DFT results

Q: What does r²SCAN give for Rb<sub>4</sub>PuF<sub>10</sub> (space group P4/m, No. 83)?
A: The magnetisation is 0.079 T.

Q: What does PET-MAD, on structures that it relaxed and DFT didn't give for the Ti<sub>2</sub>SiN(10-10) surface (space group P6<sub>3</sub>/mmc, No. 194) (remark: on (10−10), next to Si and Ti)?
A: The barrier to splitting gaseous H2 by a learned potential, which relaxed the structures is 0.32 eV, the barrier to splitting adsorbed H2 by a learned potential, which relaxed the structures is 0.62 eV, the transition-state energy for splitting H2 by a learned potential, which relaxed the structures is 0.32 eV and the energy of H2's fragments side by side by a learned potential, which relaxed the structures is 0.20 eV.

Q: What does r²SCAN give for Sc<sub>4</sub>In<sub>3</sub>N<sub>7</sub> (space group I4/mmm, No. 139) (at 12 GPa)?
A: The volume is 11.4 Å³ per atom.

Task: estimate the HSE06 result for Sb2Se3 (space group R-3c).
Answer: calculated band gap 0.34 eV
Experiment gives Sb2Se3 (Pnma) a band gap of 1.18 eV (298 K).